Calculated properties

Ca2 Mn1 Nb1 O6 (P2_1/c, monoclinic); r2SCAN+U and HSE06; ν of the strongest IR band: 566 1/cm; IR intensity of the most intense mode: 1942 km/mol; infrared intensity sum: 13626 km/mol; frequency of the highest polar LO mode: 805 1/cm
Co3 Mn1 Ti2 (Cmmm, orthorhombic); r²SCAN; EFG tensor eigenvalue Vzz for Ti: 0.17 ×10²¹ V/m²; Ti quadrupolar asymmetry parameter ηQ: 0.60; absolute value of the nuclear quadrupole coupling constant of titanium: 0.994 MHz; highest pure quadrupole resonance frequency of titanium: 0.205 MHz; EFG tensor eigenvalue Vzz for Mn: 0.61 ×10²¹ V/m²; Mn quadrupolar asymmetry parameter ηQ: 0.73
Au2 Co1 Cu2 In2 Ni1 (P-4m2, tetragonal), 1/1 superlattice; LDA (remark: not the ground state); net magnetization: 0.10 μ_B/atom
Cu1 Ga3 La1 (Fmm2, orthorhombic); HISS; D(E) averaged from about 0.4 eV below to about 0.4 eV above EF: 0.251 states/eV per atom
BaNi2P4 (Immm); r²SCAN; resistivity–mean free path product along the worst axis: 29.3 ×10⁻¹⁶ Ω m²
BaMg3GeN4 (Cm); r2SCAN shifted to the HSE06 gap; static refractive index n(0): 2.28; electronic part of the relative permittivity (εel): 5.18; refractive index at 589 nm: 2.40; optical anisotropy Δn in the long-wavelength limit: 0.017; refractive-index anisotropy at 589 nm: 0.043; direct absorption onset at α = 1 μm⁻¹: 2.85 eV
Cs1 Ge1 La1 S4 (P2_1/m, monoclinic); r2SCAN+rVV10; atomic volume: 28.4 Å³/atom
PbRuTeO6 (P312); PBEsol+DMFT; largest persistent d-electron local moment in the paramagnet: 1.688 μ_B; maximum short-time (τ = 0) d-shell moment: 2.055 μ_B
B20 cobalt monosilicide; LDA (remark: doubtful: it includes the strain energy of another functional's geometry); heat of formation: -0.79 eV/atom [experiment: formation enthalpy -100.3 kJ/mol, or -0.5198 eV/atom]
Ta2Ni9Au (P4/mmm); r²SCAN; Ta quadrupolar asymmetry parameter ηQ: 0.00
Ba1 S2 Sn1 (Pm, monoclinic); GGA-PBEsol (remark: doubtful); relative permittivity εr (electronic contribution, averaged over directions): 9.734; mean long-wavelength refractive index: 3.120
HfMnPt6 (P4/mmm); r2SCAN with spin–orbit coupling; MCA constant: -1.52 MJ/m³; magnetocrystalline anisotropy energy: -1.2 meV per magnetic atom; spin contribution to the magnetization: 0.45 T
Ga1 Pt1 U1 (P-62m, hexagonal); SevenNet-l3i5 (machine-learned potential) (remark: without LO-TO splitting); highest Γ-point phonon frequency: 210 1/cm
Bi1 P1 Sr3 (Pnma, orthorhombic), (100) surface plane, terminated by 2 Sr over Bi; r2SCAN+rVV10; energy of the lowest unoccupied surface state below the CBM: 0.23 eV; mean of the two principal surface stresses (tension positive): 0.0 N/m
Li2 Na1 O6 V3 (Cm, monoclinic); r2SCAN+rVV10; reciprocal of the direction-averaged inverse hole effective mass: 1.003 m_0
zinc tin phosphide (P-4m2, tetragonal); r2SCAN with spin–orbit coupling (remark: The undoped crystal's own electrons and holes change the coefficient by 10 μV/K or more up to 10¹⁸ per cm³ at 900 K, and the second set's often at heavier doping and lower temperature too. Those values hang on the gap, and on giving electrons and holes the same relaxation time. r2SCAN usually makes a gap too narrow. HSE06 gives these bands a gap of 1.27 eV); undoped a-axis Seebeck coefficient at 600 K: -320 μV K⁻¹; undoped a-axis Seebeck coefficient at 900 K: -211 μV K⁻¹; undoped c-axis Seebeck coefficient at 600 K: -244 μV K⁻¹; undoped c-axis Seebeck coefficient at 900 K: -126 μV K⁻¹